First-principles data

compound	symmetry	theory	result
TeSe2	P-3m1	r2SCAN+rVV10	unit cell volume 82.44 Å³; number of formula units Z 1
Cs2InBiH2	Imm2	r2SCAN	unit cell volume (Z = 2) 384.8 Å³; volume per atom 32.07 Å³